First-principles data

Calculations on tetradymite-type Sb2Te2Se (R-3m) with r2SCAN+rVV10 yield a (s11 + s12) at T = 0 K of 12.0 1/TPa, an elastic compliance S13 at 0 K of -6.36 1/TPa and an elastic compliance S33 at 0 K of 36.6 1/TPa.
Calculations on Ga3Ca5 (I4/mcm) with r2SCAN meta-GGA yield a (s11 + s12) at T = 0 K of 22.4 1/TPa, an elastic compliance S13 at 0 K of -13.1 1/TPa and an elastic compliance S33 at 0 K of 38.5 1/TPa.